Computed values

At the LDA level, ordered PbSe0.25S0.75 (space group Pm-3m, #221) shows a volume of 25.5 Å³ per atom. At the PBE+D3(BJ) level, ordered Cd0.5Zn0.5O (space group Pmc21, #26) ((010) biaxial strain, ε = +1.5%) shows a calculated smallest direct gap of 0.177 eV. At the LDA level, D022 TiAl3 (space group I4/mmm) (+1.6% uniaxial strain along [001], other dimensions held) shows a lowest optical phonon at the zone centre (negative if imaginary) of 194.2 cm⁻¹. At the r2SCAN+rVV10 with independent particles and HSE06's gap level, NaCuCO3 (space group Pnma, #62) shows an electronic permittivity by independent particles of 3.40, a Abbe number of 15.7, a spread of the onset of absorption between polarisations of 1.27 eV, a limiting solar efficiency of a film 500 nm thick of 0.9 % and an absorption coefficient at 589 nm of 0.00 per μm. According to PBE, TiMn2Ge2 (space group I4/mmm) has a volume of 14.9 Å³ per atom. According to r2SCAN+rVV10, Cs3PdPb5Te (space group P21/m, #11) has a density of 6.78 g/cm³, an energy above competing phases of 21 meV/atom, a cohesive energy of 3.00 eV/atom and a states at Fermi level of 0.20 per eV per atom. According to HSE06, BiSc(BO3)2 (space group R-3) has a calculated least direct gap of 5.31 eV. At the r2SCAN level, BaHoNi2O6 (space group P4/mmm, #123) shows a density of 7.83 g/cm³, an energy above competing phases of 170 meV/atom and a states at Fermi level of 0.15 per eV per atom. According to r2SCAN+rVV10, Tl2ZnTe2 (space group Ibam) has a net moment of 0.00 μB per atom. According to HSE06, Ba3GaS4Br (space group I4/mcm, #140) has a calculated least direct gap of 3.87 eV. At the r2SCAN level, SnGeOs2S2 (space group Pm) shows a density of 10.21 g/cm³ and a cohesive energy of 5.12 eV/atom. According to r2SCAN, antifluorite sodium selenide has a mean electron mass of 0.26 electron masses. At the r2SCAN level, SrLaOs2N4 (space group P4/mmm, #123) shows a volume of 14.5 Å³ per atom. According to PBE, ordered Cs0.5Li0.5Cl (space group C2/c, #15) has a volume of 31.5 Å³ per atom. At the a learned potential, which relaxed it where DFT didn't level, HgPtO3 (space group Cmcm) shows a volume, as a learned potential alone relaxes it of 11.56 Å³ per atom, a formation energy, as a learned potential alone relaxes it of -0.495 eV per atom and an energy above rivals, as a learned potential alone relaxes it of 60 meV per atom. According to r2SCAN, RbTlI3Br (space group I4mm, #107) has a volume of 45.3 Å³ per atom.